Sc3Al3C (Fd-3m, no. 227)
functional: r2SCAN meta-GGA
magnetic moment per formula unit: 0.00 μB

LiFeP (P4/nmm, no. 129)
functional: r²SCAN+rVV10
magnetic moment: 0.00 μB/formula unit